Simulation summary

crystal  space group  system  method  remark  result
LiScTi<sub>2</sub>O<sub>6</sub>  R3, No. 146  -  r2SCAN  -  ΔH<sub>f</sub> -3.3 eV/atom
In<sub>4</sub>Sb<sub>3</sub>Bi  P-43m, No. 215  +4.5% equibiaxial strain in (001), other strain components zero  BEEF-vdW  -  softest optical mode frequency at q = 0 (negative if unstable) 31.79 cm⁻¹
Cs<sub>2</sub>TcCl<sub>2</sub>F<sub>4</sub>  C2/m, No. 12  -  r2SCAN+rVV10  -  energy above hull (E<sub>hull</sub>) 53 meV per atom; cohesive energy (E<sub>coh</sub>) 4.09 eV/atom; density 4.20 g/cm³
AcCuGa<sub>6</sub>  P4/mmm, No. 123  -  r2SCAN  -  volume-normalised absorption cross-section of a small spherical particle in water over 400–700 nm 9.9 μm²/μm³; volume-normalised absorption cross-section of a small spherical particle in water over 700–1350 nm 4.0 μm²/μm³
ZrTiPd<sub>2</sub>Si<sub>2</sub>  R3m, No. 160  +1.6% biaxial strain parallel to (11-20)  HSE06  -  cell length a 4.234 Å; cell length c 20.96 Å; density 6.342 g/cm³; mean nearest-neighbour distance 2.540 Å; shortest center-to-vertex distance in the Si coordination polyhedron 2.509 Å; maximum first-shell bond length around silicon 3.020 Å
NaSr<sub>8</sub>Mn<sub>15</sub>Sb<sub>16</sub>  Cm, No. 8  -  r2SCAN+rVV10  -  ΔH<sub>f</sub> -0.7 eV/atom
C<sub>4</sub>H<sub>2</sub>N<sub>4</sub>S<sub>4</sub>  C2/c, No. 15  pressurized to 4.5 GPa  rVV10  -  computed E<sub>g</sub>^dir 2.772 eV
Sc<sub>3</sub>Ag<sub>4</sub>Ga<sub>2</sub>  C2/m, No. 12  -  r2SCAN  -  EFG V<sub>zz</sub> (Ga) 11.4 ×10²¹ V/m²; Ga quadrupolar asymmetry parameter η<sub>Q</sub> 0.05; Ga quadrupolar coupling constant C<sub>Q</sub> (absolute value) 47.2 MHz; highest nuclear quadrupole resonance frequency of gallium 23.6 MHz
PtTcO<sub>4</sub>  I4<sub>1</sub>md, No. 109  (100) surface plane  r2SCAN  -  E<sub>vac</sub> − E<sub>F</sub> 6.0 eV
In<sub>3</sub>GaO<sub>6</sub>  R-3, No. 148  -  r2SCAN  -  high-frequency dielectric constant 4.23; vibrational part of the static dielectric constant 7.12; optical refractive index 2.06; n<sub>max</sub> − n<sub>min</sub> 0.030; optical reflectivity at photon energies below E<sub>g</sub> 0.120; electronic polarizability α<sub>e</sub> 15.1 Å³ per formula unit
IrWO<sub>6</sub>  P2<sub>1</sub>/c, No. 14  -  r2SCAN  -  phonon free energy at 50 K 73 meV per atom; phonon free energy at 100 K 71 meV per atom; phonon free energy at 200 K 63 meV per atom; phonon free energy at 298 K 48 meV per atom; phonon free energy at 600 K -33 meV per atom; phonon free energy at 1000 K -196 meV per atom
SrMg<sub>3</sub>La<sub>2</sub>  P4/mmm, No. 123  -  MACE-MPA-0 (machine-learned potential)  -  ΔH<sub>f</sub> -0.1 eV/atom
La2SnGe  P21/m  -  r2SCAN  -  ΔH<sub>f</sub> -0.9 eV/atom
VIr–Ge(111) interface  -  -  r2SCAN with HSE06 band edges  this method failed its lab check  electron injection barrier 0.62 eV; hole injection barrier 0.03 eV
solid solution of scandium in titanium  -  -  r2SCAN  -  slope of SFE versus solute concentration 6.640 mJ/m² per at.%; SF energy of the undoped metal 349.498 mJ/m²; misfit volume ΔV 5.580 Å³
CuMn5Br12  C2/m  -  r2SCAN+U+rVV10 shifted to the HSE06 gap  -  n(0) 2.03; high-frequency dielectric constant 4.14; index of refraction at 589 nm 2.08; optical anisotropy Δn in the long-wavelength limit 0.144; double refraction for 589 nm light 0.332; direct optical absorption onset E<sub>onset</sub> at 1 μm⁻¹ 1.66 eV
Sc<sub>5</sub>Al  Cmmm, No. 65  (110) surface plane, outermost layer a half-occupied layer of Sc, subsurface Sc and Sc  r2SCAN  -  surface formation energy 1.4 J/m²
B3N2P  C222  S substituting for N (site 3 of 3), 1 in 8  r2SCAN+D4  -  computed largest spacing between adjacent energy levels near the Fermi level 1.282 eV; computed ε(lowest unoccupied) − ε(highest occupied) 0.000 eV
vanadyl dibromide (VOBr<sub>2</sub>)  Immm, No. 71  -  r2SCAN+U+rVV10  -  effective mass of electrons along the crystallographic a axis 0.24 mₑ; m<sub>e</sub>* along b 0.43 mₑ
SrLaMgTaO6  Pc  W on Ta's site  HSE06  -  E(+/0) - E<sub>VBM</sub> 3.88 eV; E<sub>CBM</sub> - E(+/0) 1.92 eV; E(0/−) - E<sub>VBM</sub> 4.41 eV; E<sub>CBM</sub> - E(0/−) 1.39 eV; E(−/2−) - E<sub>VBM</sub> 4.97 eV; E<sub>CBM</sub> - E(−/2−) 0.83 eV
NaInGe<sub>2</sub>Cl<sub>8</sub>  P-1, No. 2  -  r2SCAN+rVV10 shifted to the HSE06 gap  -  n(0) 1.93; high-frequency dielectric constant 3.71; index of refraction at 589 nm 1.99; optical anisotropy Δn in the long-wavelength limit 0.095; double refraction for 589 nm light 0.122; Abbe number (ν<sub>d</sub>) 19
YSc<sub>2</sub>InN<sub>4</sub>  P4/mmm, No. 123  -  HSE06  -  computed band gap 1.2 eV
Ca<sub>2</sub>AlNbO<sub>6</sub>  I4/m, No. 87  -  r2SCAN  -  electron effective mass in the ab plane 1.9 mₑ; electron mass parallel to the c-axis 1.1 mₑ
SiPN<sub>3</sub>  P2<sub>1</sub>, No. 4  -  r2SCAN  -  average energy of the polar longitudinal-optic modes 117 meV
CuS2O7  P-1  -  r2SCAN+U  -  ΔH<sub>f</sub> -1.3 eV/atom
CaAuIn<sub>5</sub>  P4/mmm, No. 123  -  r2SCAN  -  real part of the relative permittivity at 633 nm -18; imaginary dielectric function ε<sub>2</sub>(633 nm) 22
InNbO4  Cmcm  -  r2SCAN  -  bulk modulus divided by modulus of rigidity 2.07; v<sub>l</sub> 4.93 km/s; transverse elastic wave velocity v<sub>t</sub> 2.67 km/s; mean sound velocity v<sub>m</sub> 2.98 km/s; Θ<sub>D</sub> 362 K; lower limit of lattice thermal conductivity 0.95 W/m·K
LaAuCuGa<sub>2</sub>  P4/nmm, No. 129  (110) surface plane, 6.5 Å thick  r2SCAN  -  surface formation energy 1.2 J/m²
Ti<sub>7</sub>MnGe<sub>4</sub>  C2/m, No. 12  -  HSE06  -  density of states within about 0.4 eV of the Fermi energy 0.522 states/eV per atom
FrLuSe2  R-3m  -  HSE06  -  computed band gap 2.5 eV
Sc<sub>2</sub>ZrIn  P4/mmm, No. 123  +1% biaxial strain parallel to (001)  PET-OMAD-S (machine-learned potential)  doubtful: it relaxed to a cell whose proportions differ from the given one's by over 8%  softest optical mode frequency at q = 0 (negative if unstable) 95.71 cm⁻¹
SiTe2  -  Sn substituting for Si in a sheet, 1 in 8  HSE06  doubtful  electron affinity χ 3.7 eV